First-principles data

Y2PdAu3 [Pmm2] by r²SCAN -> distance to the convex hull 102 meV/atom, cohesive energy 4.59 eV per atom, N(EF) 0.52 per eV per atom, bare Sommerfeld coefficient 7.32 mJ/(mol K²), density ρ 11.19 g cm⁻³, formation energy with SOC -0.834 eV per atom
La7 Sn1 [Fm-3m, cubic] by r²SCAN -> distance to the convex hull 56 meV/atom, cohesive energy 4.07 eV per atom, N(EF) 1.22 per eV per atom, bare Sommerfeld coefficient 23.12 mJ/(mol K²), density ρ 6.69 g cm⁻³, formation energy with SOC -0.221 eV per atom
Au2 Ba1 La1 Sb2 [P6_3/mmc, hexagonal] by r2SCAN+rVV10 -> distance to the convex hull 2 meV/atom, cohesive energy 4.36 eV per atom, N(EF) 0.38 per eV per atom, bare Sommerfeld coefficient 5.40 mJ/(mol K²), density ρ 8.82 g cm⁻³, formation energy with SOC -1.096 eV per atom
As1 Mn2 V1 [Fm-3m, cubic] by r²SCAN -> distance to the convex hull 273 meV/atom, cohesive energy 3.61 eV per atom, N(EF) 0.89 per eV per atom, bare Sommerfeld coefficient 8.40 mJ/(mol K²), density ρ 6.86 g cm⁻³
Cu1 Fe4 La3 O15 Sr2 [R-3m, rhombohedral] by r2SCAN+U -> distance to the convex hull 17 meV/atom, N(EF) 0.09 per eV per atom, bare Sommerfeld coefficient 5.0 mJ/(mol K²), density ρ 6.37 g cm⁻³
ScRh2Zn [P4/mmm] by r²SCAN -> distance to the convex hull 0.0 meV/atom, cohesive energy 4.93 eV per atom, N(EF) 0.35 per eV per atom, bare Sommerfeld coefficient 3.32 mJ/(mol K²), density ρ 8.93 g cm⁻³
B2 Ni8 V1 [C2/m, monoclinic] by r²SCAN -> distance to the convex hull 85 meV/atom, cohesive energy 5.12 eV per atom, N(EF) 0.56 per eV per atom, bare Sommerfeld coefficient 14.5 mJ/(mol K²), density ρ 8.28 g cm⁻³
Ag1 Al1 Zn2 [Pmm2, orthorhombic] by r²SCAN -> distance to the convex hull 43 meV/atom, cohesive energy 2.34 eV per atom, N(EF) 0.25 per eV per atom, bare Sommerfeld coefficient 2.36 mJ/(mol K²), density ρ 7.19 g cm⁻³
Cu4 Ge4 Hf2 Zr1 [Immm, orthorhombic] by r²SCAN -> distance to the convex hull 36 meV/atom, cohesive energy 4.95 eV per atom, N(EF) 0.40 per eV per atom, bare Sommerfeld coefficient 10.3 mJ/(mol K²), density ρ 9.68 g cm⁻³, formation energy with SOC -0.447 eV per atom
Ag4 La5 [C2/m, monoclinic] by r²SCAN -> distance to the convex hull 41 meV/atom, cohesive energy 3.66 eV per atom, N(EF) 0.96 per eV per atom, bare Sommerfeld coefficient 20.43 mJ/(mol K²), density ρ 6.85 g cm⁻³
Ag1 La4 N1 Si1 [Cmcm, orthorhombic] by r²SCAN -> distance to the convex hull 54 meV/atom, cohesive energy 4.74 eV per atom, N(EF) 0.15 per eV per atom, bare Sommerfeld coefficient 2.45 mJ/(mol K²), density ρ 6.02 g cm⁻³
Al1 C2 Hf1 Ta2 [P6_3/mmc, hexagonal] by r²SCAN -> distance to the convex hull 2 meV/atom, cohesive energy 7.62 eV per atom, N(EF) 0.25 per eV per atom, bare Sommerfeld coefficient 3.48 mJ/(mol K²), density ρ 11.94 g cm⁻³, formation energy with SOC -0.770 eV per atom
Al2 Co1 Hf2 Ir2 Mg1 [P-4m2, tetragonal] by r²SCAN -> distance to the convex hull 59 meV/atom, cohesive energy 5.83 eV per atom, N(EF) 0.36 per eV per atom, bare Sommerfeld coefficient 6.80 mJ/(mol K²), density ρ 11.65 g cm⁻³, formation energy with SOC -0.757 eV per atom
B2 Ru5 Sc1 Y2 [P4/mbm, tetragonal] by r²SCAN -> distance to the convex hull 66 meV/atom, cohesive energy 6.07 eV per atom, N(EF) 0.82 per eV per atom, bare Sommerfeld coefficient 19.4 mJ/(mol K²), density ρ 8.48 g cm⁻³
Am2 O6 Ti1 V1 [C2/m, monoclinic] by r2SCAN+U -> distance to the convex hull 0.0 meV/atom, N(EF) 0.61 per eV per atom, bare Sommerfeld coefficient 14.4 mJ/(mol K²), density ρ 9.52 g cm⁻³, formation energy with SOC -3.172 eV per atom
Co1 Pd1 Rh1 [I4mm, tetragonal] by r²SCAN -> distance to the convex hull 37 meV/atom, cohesive energy 4.74 eV per atom, N(EF) 0.63 per eV per atom, bare Sommerfeld coefficient 4.44 mJ/(mol K²), density ρ 11.03 g cm⁻³